Task: estimate the DFT-HSE06 result for Na3Mn2TiSe6 in C2/m.
Answer: calculated gap of one spin 1.69 eV

Task: estimate the DFT-HSE06 result for PtV3O9 in C2/c.
Answer: calculated gap of one spin 2.83 eV

Q: What does DFT-HSE06 give for molybdenum(V) oxide (Mo2O5) in I-4?
A: The calculated gap of one spin is 0.89 eV.

Q: What does DFT-HSE06 give for CsCu2CoBr8 in P-1?
A: The calculated gap of one spin is 3.32 eV.